First-principles data

With r2SCAN with HSE06 band edges, we obtain for B on O's site in HfO2 [Pca21] (site 4a at 0.13 0.43 0.36, in the growth that favours it most) (remark: further charges may be stable) a formation energy E_f of the defect with charge +3 for a Fermi level at the top of the valence band of -6.00 eV, a formation energy E_f of the defect with charge +2 for a Fermi level at the top of the valence band of -2.38 eV, a formation energy E_f of the defect with charge +1 for a Fermi level at the top of the valence band of 1.47 eV, a formation energy E_f of the defect with charge 0 for a Fermi level at the top of the valence band of 5.38 eV, a formation energy E_f of the defect with charge -1 for a Fermi level at the top of the valence band of 9.57 eV and a formation energy E_f of the defect with charge -2 for a Fermi level at the top of the valence band of 14.20 eV.